Ca2AlTiO5 [Ima2] | r²SCAN, from the optical spectrum | plasma energy of the free electrons 2.02 eV
Rb2NaMoCl6 [Fm-3m] | r²SCAN+U+rVV10 | calculated least direct gap 3.53 eV
Mo12Ga2AlSi [Pmmm] | r²SCAN | plasma frequency 4.40 eV | rms Fermi velocity 4.83 ×10⁵ m/s | resistivity times mean free path 12.8 ×10⁻¹⁶ Ω m² | lowest plasma frequency 4.00 eV | highest plasma frequency 4.60 eV | resistivity times mean free path along best axis 11.7 ×10⁻¹⁶ Ω m²
Mg3Pt3Zn2 [Immm] | MS1 (remark: doubtful: it includes the strain energy of another functional's geometry) | formation energy -0.7 eV per atom